First-principles data

r2SCAN+rVV10 predicts that Mg2HgTe3 (Cc) has a hydrogenic donor ionization energy E_D of 22.7 meV, an effective donor Bohr radius a_D of 30.3 Å and a static dielectric constant for point-charge screening of 10.6.
DFT (r2SCAN) predicts that MgCdZn2S4 (I-42m) has a hydrogenic donor ionization energy E_D of 49.1 meV, an effective donor Bohr radius a_D of 18.0 Å and a static dielectric constant for point-charge screening of 8.1.